First-principles data

CrPt9Au2 (P4/mmm) was studied in MACE-MPA-0 (machine-learned potential), where its unit-cell volume equals 188.8 Å³ and its number of atoms in the cell equals 12.
Au2HfAl (Fm-3m, cubic) was studied in DFT (PBE), where its unit-cell volume (16 atoms) equals 290.6 Å³.
Within r2SCAN meta-GGA, wolframite-type MgWO4 is found to have a unit-cell volume of 131.3 Å³, a number of atoms in the cell of 12 and a volume per atom of 10.94 Å³.
Mg2Nb2O7 (C2/m) was studied in r2SCAN meta-GGA, where its unit-cell volume equals 296.8 Å³ and its number of formula units Z equals 2.
Within optB86b-vdW, Sr3In8SiI32 (C2/m) is found to have a unit-cell volume (Z = 2) of 3842 Å³.
Within r2SCAN meta-GGA, Ca3NiN (Pm-3m, cubic) is found to have a unit-cell volume of 109.0 Å³, a number of atoms in the cell of 5 and a volume per atom of 21.81 Å³.
BaSeI (Immm, orthorhombic) was studied in r2SCAN meta-GGA, where its unit-cell volume equals 499.8 Å³ and its number of formula units Z equals 4.
Within revTPSS, CoGa2O4 (Imma, orthorhombic) is found to have a unit-cell volume (28 atoms) of 291.5 Å³ and a volume per atom of 10.41 Å³.